SrTi4As6O24 (R-3) (temperature: 300 K) was studied in DFT-r2SCAN, where its isochoric heat capacity equals 2.11 MJ/(m³ K).